[DFT-r2SCAN] hexagonal La3Ni2Ga3 intermetallic (space group P-62m, no. 189): convex hull distance ΔE_hull = 182 meV/atom, atomization energy per atom = 4.15 eV atom⁻¹, electronic DOS g(E_F) = 0.77 per eV per atom, bare Sommerfeld coefficient = 14.56 mJ/(mol K²), ρ = 6.91 g/cm³
[r2SCAN+rVV10] amorphous tantalum aluminum hafnium oxide (Al/(Ta+Al+Hf) = 0.31, Hf/(Ta+Al+Hf) = 0.31) (remark: a learned potential made the glass): S_vib(300 K) = 2.24 k_B per atom, vibrational zero-point energy = 75.7 meV/atom
[PBEsol+DMFT] orthorhombic La2YTi intermetallic (space group Pmmm, no. 47), using the La2YSc cell parameters: Sommerfeld parameter γ = 19.200 mJ/(mol K²)
[r2SCAN+U+rVV10] V(SO4)2 (space group C2/m): vibrational entropy at 50 K = 20 J/(mol K), vibrational entropy at 100 K = 55 J/(mol K), vibrational entropy at 200 K = 123 J/(mol K), vibrational entropy at 298 K = 184 J/(mol K), vibrational entropy at 600 K = 328 J/(mol K), vibrational entropy at 1000 K = 453 J/(mol K)
[DFT-r2SCAN] trigonal Sr2CaS3 (strontium calcium sulfide) (space group P-3m1, no. 164): min. optical phonon freq. at Γ (imag. as negative) = 92.33 cm^-1, coefficient of linear expansion at 300 K averaged over the three principal axes = 12.87 ppm/K, in-plane (⊥ c) coefficient of linear thermal expansion at 300 K = 12.94 ppm/K, c-axis coefficient of thermal expansion (CTE) at 300 K = 12.73 ppm/K, Grüneisen parameter at 300 K = 1.426, C_P(T = 300 K) = 142.92 J/(mol K)
[DFT-r2SCAN] Cu5Zn8: volumetric change from elements to compound = -3.48 %, enthalpy of formation = -156 kJ/mol, formation energy relative to competing phases = -52 kJ/mol, tensile modulus = 192 GPa, B = 126 GPa, modulus of elasticity in shear = 77 GPa
[DFT-PBEsol] Ti3Al (space group P63/mmc): S_298.15 = 99.80 J/(mol K)
[DFT-r2SCAN] orthorhombic FrLiAm2O4 (francium lithium americium oxide) (space group Cmcm, no. 63): convex hull distance ΔE_hull = 0.0 meV/atom, electronic DOS g(E_F) = 0.23 per eV per atom, bare Sommerfeld coefficient = 4.32 mJ/(mol K²), ρ = 9.70 g/cm³, energy of formation including the spin-orbit interaction = -2.642 eV atom⁻¹
[DFT-r2SCAN] monoclinic Cu2Li2TeO6 (space group C2/m, no. 12): Cv (T = 50 K) = 28 J/(mol K), Cv (T = 100 K) = 78 J/(mol K), Cv (T = 200 K) = 163 J/(mol K), Cv (T = 298 K) = 209 J/(mol K), Cv (T = 600 K) = 254 J/(mol K), Cv (T = 1000 K) = 267 J/(mol K)
[DFT-r2SCAN] orthorhombic ZrCoSi (zirconium cobalt silicide) (space group Pnma, no. 62): vibrational entropy at 50 K = 3.6 J/(mol K), vibrational entropy at 100 K = 18.9 J/(mol K), vibrational entropy at 200 K = 51.6 J/(mol K), vibrational entropy at 298 K = 76.8 J/(mol K), vibrational entropy at 600 K = 126.0 J/(mol K), vibrational entropy at 1000 K = 163.5 J/(mol K)
[DFT-r2SCAN] tetragonal ScPt2Au intermetallic (space group I-4m2, no. 119): convex hull distance ΔE_hull = 80 meV/atom, atomization energy per atom = 5.61 eV atom⁻¹, electronic DOS g(E_F) = 0.26 per eV per atom, bare Sommerfeld coefficient = 2.44 mJ/(mol K²), ρ = 15.9 g/cm³, energy of formation including the spin-orbit interaction = -0.891 eV atom⁻¹
[PBEsol+DMFT] RhCu2 (space group C2/m): Sommerfeld parameter γ = 12.048 mJ/(mol K²)
[DFT-r2SCAN] tetragonal Sr2RhAuC (strontium rhodium gold carbide) (space group P4/mmm, no. 123): convex hull distance ΔE_hull = 96 meV/atom, atomization energy per atom = 4.40 eV atom⁻¹, electronic DOS g(E_F) = 0.31 per eV per atom, bare Sommerfeld coefficient = 3.65 mJ/(mol K²), ρ = 7.02 g/cm³, energy of formation including the spin-orbit interaction = -0.374 eV atom⁻¹
[r2SCAN+rVV10] a-SiBAlON (20.4 at.% Si, 15.4 at.% B, 5.8 at.% Al, 30.4 at.% O and 28.1 at.% N) (remark: a learned potential made the glass): S_vib(300 K) = 1.35 k_B per atom, vibrational zero-point energy = 116 meV/atom
[DFT-PBEsol] cubic La4O (lanthanum oxide) (space group Pm-3m, no. 221): min. optical phonon freq. at Γ (imag. as negative) = 77.61 cm^-1, coefficient of linear expansion at 300 K averaged over the three principal axes = 10.65 ppm/K, Grüneisen parameter at 300 K = 1.103, C_P(T = 300 K) = 124.60 J/(mol K), S_298.15 = 222.35 J/(mol K)
[DFT-r2SCAN] orthorhombic Sr2RhCuAl4 intermetallic (space group Amm2, no. 38): convex hull distance ΔE_hull = 7 meV/atom, atomization energy per atom = 3.92 eV atom⁻¹, electronic DOS g(E_F) = 0.42 per eV per atom, bare Sommerfeld coefficient = 8.00 mJ/(mol K²), ρ = 4.29 g/cm³
[PBEsol+DMFT] cubic CrIr3 intermetallic (space group Pm-3m, no. 221), (111) face, thickness t = 8.7 Å: Sommerfeld parameter γ = 19.404 mJ/(mol K²)
[DFT-r2SCAN] monoclinic Sr3Pd3Si (strontium palladium silicide) (space group C2/m, no. 12): convex hull distance ΔE_hull = 36 meV/atom, atomization energy per atom = 3.86 eV atom⁻¹, electronic DOS g(E_F) = 0.40 per eV per atom, bare Sommerfeld coefficient = 6.65 mJ/(mol K²), ρ = 5.61 g/cm³
[DFT-r2SCAN] hexagonal Mg3PdCu2In3 intermetallic (space group P-62m, no. 189): convex hull distance ΔE_hull = 65 meV/atom, atomization energy per atom = 2.90 eV atom⁻¹, electronic DOS g(E_F) = 0.32 per eV per atom, bare Sommerfeld coefficient = 6.75 mJ/(mol K²), ρ = 6.61 g/cm³
[PBEsol+DMFT] tetragonal Nb2Ga intermetallic (space group I4/mmm, no. 139): Sommerfeld parameter γ = 8.637 mJ/(mol K²)
[DFT-r2SCAN] tetragonal CaCu2As2 (calcium copper arsenide) (space group I4/mmm, no. 139): convex hull distance ΔE_hull = 28 meV/atom, atomization energy per atom = 3.68 eV atom⁻¹, electronic DOS g(E_F) = 0.34 per eV per atom, bare Sommerfeld coefficient = 4.00 mJ/(mol K²), ρ = 5.91 g/cm³
[PBEsol+DMFT] tetragonal TaPtRhZn intermetallic (space group I-4m2, no. 119): Sommerfeld parameter γ = 3.184 mJ/(mol K²)
[DFT-r2SCAN] orthorhombic NbFePd4 intermetallic (space group Pmmm, no. 47): convex hull distance ΔE_hull = 62 meV/atom, atomization energy per atom = 4.86 eV atom⁻¹, electronic DOS g(E_F) = 0.60 per eV per atom, bare Sommerfeld coefficient = 8.52 mJ/(mol K²), ρ = 10.65 g/cm³
[PET-OMat, harmonic, at constant volume, on a structure that the potential relaxed and DFT didn't] monoclinic InTiF4 (indium titanium fluoride) (space group C2/c, no. 15): harmonic heat capacity at 298 K by a learned potential = 133.8 J/(mol K)